compound  symmetry  case  functional  computed band gap [eV]
Mo3Te2Se4  P3m1  -  r2SCAN+rVV10  0.6
WOCl3  Cmcm  -  DFT-LDA  0.0
Au₆Sn₅  C2/c  on the lattice of Cu6Sn5  HSE06 hybrid DFT  0.0
RhPt₅  Cmmm  (100)-oriented surface, 9.7 Å film  HSE12  0.0
ZrPt₂Zn  Fm3̄m  -  r2SCAN meta-GGA  0.0
BaNiZnH₆  P6̄m2  -  PBEsol+SOC  0.0
TiSn₂Se₆  C2/m  -2.4% uniaxial strain along [010]  r2SCAN+D3(BJ)  0.0
(NH4)2PuCl6  Fm-3m  -  HSE06 hybrid DFT  3.0
Rb₂ZnSiTe₄  I4̄2m  -  HSE06 hybrid DFT  1.8
Ca₂CdSb₂  Pnma  -  HSE06 hybrid DFT  0.8
ScHf3Mn8  Cm  -  r2SCAN meta-GGA  0.0
BaCuGa  P6₃/mmc  -  rev-vdW-DF2  0.0